HSE06 with spin–orbit coupling predicts that Mg0.125Zn0.875O/ZnO on GaN(10−10) (remark: this method failed a lab check: barrier for holes) has a hole barrier from Mg$_{0.125}$Zn$_{0.875}$O into ZnO of -0.101 eV. HSE06 with spin–orbit coupling gives the Al$_{0.4375}$Ga$_{0.5625}$N/Al$_{0.75}$Ga$_{0.25}$N heterojunction, (0001) orientation, at the in-plane lattice constant of AlN (remark: this method failed a lab check: barrier for holes) a hole barrier from Al$_{0.4375}$Ga$_{0.5625}$N into Al$_{0.75}$Ga$_{0.25}$N of 0.350 eV. a dielectric-dependent hybrid with spin–orbit coupling predicts that NaTaO3/SrHf0.5Ti0.5O3 on SrTiO3(001) has a hole barrier from NaTaO$_{3}$ into SrHf$_{0.5}$Ti$_{0.5}$O$_{3}$ of -0.130 eV, a theoretical band gap of NaTaO$_{3}$ of 4.452 eV and a theoretical band gap of SrHf$_{0.5}$Ti$_{0.5}$O$_{3}$ of 4.808 eV. HSE06 with spin–orbit coupling gives Ge0.875Sn0.125/Zn0.125Cd0.875S on Ge0.875Sn0.125(110) a hole barrier from Ge$_{0.875}$Sn$_{0.125}$ into Zn$_{0.125}$Cd$_{0.875}$S of 2.042 eV, a theoretical band gap of Ge$_{0.875}$Sn$_{0.125}$ of 0.269 eV and a theoretical band gap of Zn$_{0.125}$Cd$_{0.875}$S of 2.192 eV. a dielectric-dependent hybrid with spin–orbit coupling gives AgTa0.75Nb0.25O3/Sr0.5Ca0.5Hf0.25Sn0.75O3 on SrTiO3(001) a hole barrier from AgTa$_{0.75}$Nb$_{0.25}$O$_{3}$ into Sr$_{0.5}$Ca$_{0.5}$Hf$_{0.25}$Sn$_{0.75}$O$_{3}$ of 1.374 eV, a theoretical band gap of AgTa$_{0.75}$Nb$_{0.25}$O$_{3}$ of 2.912 eV and a theoretical band gap of Sr$_{0.5}$Ca$_{0.5}$Hf$_{0.25}$Sn$_{0.75}$O$_{3}$ of 5.847 eV. a dielectric-dependent hybrid with spin–orbit coupling gives the LaAlO$_{3}$/Ba$_{0.5}$Sr$_{0.5}$GeO$_{3}$ heterojunction, (001) orientation, at the in-plane lattice constant of LaAlO$_{3}$ a hole barrier from LaAlO$_{3}$ into Ba$_{0.5}$Sr$_{0.5}$GeO$_{3}$ of 0.037 eV, a theoretical band gap of LaAlO$_{3}$ of 5.680 eV and a theoretical band gap of Ba$_{0.5}$Sr$_{0.5}$GeO$_{3}$ of 2.038 eV. HSE06 with spin–orbit coupling predicts that the Ge$_{0.96875}$Sn$_{0.03125}$/Al$_{0.375}$Ga$_{0.625}$P$_{0.5}$Sb$_{0.5}$ heterojunction, (110) orientation, at the in-plane lattice constant of GaAs has a hole barrier from Ge$_{0.96875}$Sn$_{0.03125}$ into Al$_{0.375}$Ga$_{0.625}$P$_{0.5}$Sb$_{0.5}$ of 0.475 eV, a theoretical band gap of Ge$_{0.96875}$Sn$_{0.03125}$ of 0.579 eV and a theoretical band gap of Al$_{0.375}$Ga$_{0.625}$P$_{0.5}$Sb$_{0.5}$ of 1.083 eV. HSE06 with spin–orbit coupling predicts that the MgS$_{0.3125}$Se$_{0.6875}$/AlAs$_{0.5625}$Sb$_{0.4375}$ heterojunction, (110) orientation, at the in-plane lattice constant of InP has a hole barrier from MgS$_{0.3125}$Se$_{0.6875}$ into AlAs$_{0.5625}$Sb$_{0.4375}$ of -2.149 eV, a theoretical band gap of MgS$_{0.3125}$Se$_{0.6875}$ of 3.611 eV and a theoretical band gap of AlAs$_{0.5625}$Sb$_{0.4375}$ of 1.565 eV. a dielectric-dependent hybrid with spin–orbit coupling gives the SrZr$_{0.25}$Hf$_{0.75}$O$_{3}$/KTaO$_{3}$ heterojunction, (001) orientation, at the in-plane lattice constant of SrZr$_{0.25}$Hf$_{0.75}$O$_{3}$ a hole barrier from SrZr$_{0.25}$Hf$_{0.75}$O$_{3}$ into KTaO$_{3}$ of -0.510 eV, a theoretical band gap of SrZr$_{0.25}$Hf$_{0.75}$O$_{3}$ of 6.275 eV and a theoretical band gap of KTaO$_{3}$ of 3.557 eV.